With DFT (r2SCAN), we obtain for barium calcium tungsten oxide (Fm-3m, no. 225) a magnetic moment per formula unit of 0.00 μB.
With DFT (r2SCAN), we obtain for Ir3Zn2Si (P-3m1) a magnetic moment per formula unit of 0.00 μB.
Calculations on KNa2Li(SO4)2 (P-3, no. 147) with DFT (r2SCAN) yield a net magnetic moment of 0.00 μB/formula unit.
Calculations on Co2NiSn3 (P6/mmm, no. 191) with DFT (r2SCAN) yield a net magnetic moment of 0.00 μB/formula unit.
Calculations on HfTaW2C (P4/mmm, no. 123) with DFT (r2SCAN) yield a magnetic moment of 0.00 μB per formula unit.
Calculations on TlY(BO3)2 (R-3, no. 148) with hybrid DFT (HSE06) yield a total magnetization of 0.00 μB per formula unit.
With DFT (r2SCAN), we obtain for InSn2TaO8 (C2/m, no. 12) a total spin moment of 0.00 μB per formula unit.
With DFT (LDA), we obtain for CdCrO3(SO4) (P21, no. 4) a net magnetic moment of 0.00 μB per formula unit.
With r2SCAN+U, we obtain for CaCu3Ga2Ta2O12 (Pn-3) a net moment of 0.00 μB/formula unit.
Calculations on Sc6ReO12 (R-3) with DFT (r2SCAN) (remark: the magnetic order is undecided) yield a total spin moment per formula unit of 0.00 μB.
With DFT (r2SCAN), we obtain for Hf2ZrB6 (P6/mmm, no. 191) a total spin moment of 0.00 μB/formula unit.
Calculations on Zr6Sn2O (P4/mnc) with DFT (r2SCAN) yield a net moment per formula unit of 0.00 μB.